Computed values

RaAuSF (P4/nmm) was studied in hybrid DFT (HSE06), where its unit cell volume (8 atoms) equals 177.6 Å³. Within r²SCAN+U, Mo4O11 (Pnma) is found to have a volume of the unit cell of 924.0 Å³ and a number of formula units Z of 4. In3GaAs2Bi2 (R3m) was studied in PET-OMAD-S (machine-learned potential), where its unit cell volume (hexagonal axes) equals 752.5 Å³, its number of atoms in the cell equals 24 and its volume per atom equals 31.35 Å³. Within r²SCAN+rVV10, Mg(BF4)F (C2/c) is found to have a unit cell volume (28 atoms) of 314.7 Å³ and a volume per atom of 11.24 Å³. Within DFT-PBEsol, Mn2Co2N (P4/mmm) is found to have a volume of the conventional unit cell (Z = 1) of 50.48 Å³ and a volume per atom of 10.10 Å³. Within r²SCAN+rVV10, KFe2Se3 (Cmcm) is found to have a volume of the unit cell (Z = 4) of 599.8 Å³. Sc2Ge2S5 (P-3m1) was studied in rev-vdW-DF2, where its volume of the unit cell equals 186.0 Å³, its number of formula units Z equals 1 and its volume per atom equals 20.67 Å³. Within rev-vdW-DF2, Ba2Pt2Pd2P3 (I-4m2) is found to have a volume of the conventional unit cell (Z = 2) of 364.1 Å³ and a volume per atom of 20.23 Å³. HfNi6Al (P4/mmm) was studied in DFT (r2SCAN), where its unit cell volume (8 atoms) equals 94.08 Å³. YZrSbO6 (P312) was studied in DFT-PBEsol, where its volume of the unit cell equals 119.1 Å³, its number of formula units Z equals 1 and its volume per atom equals 13.23 Å³. Within DFT (r2SCAN), VNiRu3Be3 (R-3m) is found to have a volume of the unit cell (hexagonal axes, Z = 3) of 264.7 Å³ and a volume per atom of 11.03 Å³. Within r²SCAN+rVV10, SrSiN2 (P2_1/c) is found to have a unit cell volume (16 atoms) of 218.1 Å³ and a volume per atom of 13.63 Å³. Within DFT (r2SCAN), SrSe3 (Pc) is found to have a cell volume (Z = 2) of 232.5 Å³. Nb6SnGeC2 (Amm2) was studied in MS-B86bl, where its conventional cell volume equals 307.7 Å³ and its number of atoms in the cell equals 20. Within r²SCAN+rVV10, Tl3SbTeSe2 (P3_1) is found to have a unit cell volume of 667.8 Å³ and a number of formula units Z of 3. Within PET-MAD-S 1.6 (machine-learned potential), BaHfAsBi (R3m) is found to have a volume of the unit cell (hexagonal axes, Z = 3) of 360.4 Å³. Within DFT-PBEsol, Nb6WPd (I4/mmm) is found to have a volume of the conventional unit cell (16 atoms) of 270.9 Å³ and a volume per atom of 16.93 Å³. Pt2Ru3 (I4/mmm) was studied in SevenNet-0 (machine-learned potential), where its cell volume V (Z = 2) equals 148.6 Å³. C34H22S4 (C2/m) was studied in r²SCAN+rVV10, where its unit-cell volume (120 atoms) equals 1297 Å³. KLiO (P4/nmm) was studied in DFT-PBEsol, where its volume of the unit cell (Z = 2) equals 77.72 Å³. Within r²SCAN+U, K2V(PO4)2 (P-3) is found to have a cell volume V (Z = 2) of 378.8 Å³. Within DFT (r2SCAN), CsCl-type TiFe is found to have a cell volume V (2 atoms) of 25.39 Å³. Within GFN1-xTB (tight binding), pilsenite (Bi4Te3) is found to have a conventional cell volume (hexagonal axes, 21 atoms) of 659.6 Å³. CaMgTe2 (P3m1) was studied in PET-MAD-S 1.6 (machine-learned potential), where its volume of the conventional unit cell equals 155.4 Å³, its number of formula units Z equals 1 and its volume per atom equals 38.84 Å³. Mn2Hg2SeTe3 (P3m1) was studied in MACE-MPA-0 (machine-learned potential), where its volume of the unit cell equals 269.9 Å³, its number of formula units Z equals 1 and its volume per atom equals 33.74 Å³. In6N4PAs (P3m1) was studied in vdW-DF-C09, where its unit cell volume (12 atoms) equals 231.8 Å³. Sr2N (strontium subnitride) (R-3m) was studied in PET-OMAD-S (machine-learned potential), where its unit cell volume (hexagonal axes) equals 274.8 Å³, its number of atoms in the cell equals 9 and its volume per atom equals 30.54 Å³. Within r²SCAN+rVV10, Hg7SnAs4I6 (P2_13) is found to have a unit cell volume (72 atoms) of 2292 Å³ and a volume per atom of 31.83 Å³. AgCd2GaS4 (I-42m) was studied in PET-MAD-S 1.6+D3(BJ) (machine-learned potential), where its cell volume V (Z = 2) equals 368.4 Å³. Mo3IrPtAl3 (P3) was studied in hybrid DFT (HSE06), where its cell volume (24 atoms) equals 359.6 Å³. Within DFT (r2SCAN), calcium ferrite-type CaAl2O4 (Pnma) is found to have a unit-cell volume (Z = 4) of 263.5 Å³. Within B3LYP, Cr7C3 (Pnma) is found to have a volume of the conventional unit cell (40 atoms) of 448.8 Å³.